{"formula": "AlInO₆Ru", "sg": "P-31c, no. 163", "case": "at 600 K", "xc": "r²SCAN", "remark": "metallic, and in good metals electrons carry most of the heat; the lattice part leaves out scattering by electrons, so may be too high", "lattice thermal conductivity [W/(m K)]": 4.5, "isotopically pure lattice thermal conductivity [W/(m K)]": 4.5, "lattice thermal conductivity in 100 nm grains [W/(m K)]": 3.5, "lattice thermal diffusivity [mm²/s]": 1.3, "isochoric heat capacity [MJ/(m³ K)]": 3.51, "heat capacity weighted anharmonic linewidth percent of frequency": 3.2}
{"formula": "Al₄As₂PSb", "sg": "R3m, no. 160", "case": "at 1.5 GPa", "xc": "PBEsol", "lowest optical phonon at the zone centre (negative if imaginary) [cm⁻¹]": 45.36, "mean lattice thermal conductivity at 300 K [W/(m K)]": 24.16, "lattice thermal conductivity across the c axis at 300 K [W/(m K)]": 29.11, "mean lattice thermal conductivity at 300 K with a single isotope of each element [W/(m K)]": 24.33}
{"formula": "HfNb₂Ta₂(0001) surface", "sg": "R-3m, no. 166", "case": "9.5 Å film", "xc": "BEEF-vdW", "remark": "doubtful: it includes the strain energy of another functional's geometry", "surface energy [J/m2]": 2.67}
{"formula": "pyrochlore Lu2Hf2O7", "sg": "Fd-3m", "xc": "r²SCAN", "theoretical band gap [eV]": 3.19}
{"formula": "Ni₂O₆Rb₂Te", "sg": "C2/m, no. 12", "case": "at 600 K", "xc": "r²SCAN+U", "median free path (heat carriers) [nm]": 4.0, "median speed (heat carriers) [km/s]": 2.6, "median lifetime (heat carriers) [ps]": 1.3}
{"formula": "AuScSnTe₃", "sg": "P2₁/m, no. 11", "xc": "HSE06+SOC", "undoped carriers of each sign (300 K) [per cm³]": 6.4e+14, "undoped carriers of each sign (600 K) [per cm³]": 4.2e+17, "undoped carriers of each sign (900 K) [per cm³]": 5.3e+18}
{"formula": "NiRhTaO6", "sg": "P42nm", "xc": "r²SCAN+U", "sizes of spin moments (with spin-orbit coupling, Ni) [μB]": 1.61, "sizes of spin moments (with spin-orbit coupling, Rh) [μB]": 0.76}
{"formula": "AlLiO₁₀Si₄", "sg": "P2/c, no. 13", "measured": "refractive index 1.51 (petalite, at 589 nm, mean index); AlLiO10Si4 (petalite): size of the birefringence 0.012 (at 589 nm)", "xc": "r²SCAN shifted to the HSE06 gap", "refractive index at long wavelengths": 1.49, "electronic permittivity": 2.21, "refractive index at 589 nm": 1.49, "birefringence at long wavelengths": 0.008, "birefringence at 589 nm": 0.008, "Abbe number": 87}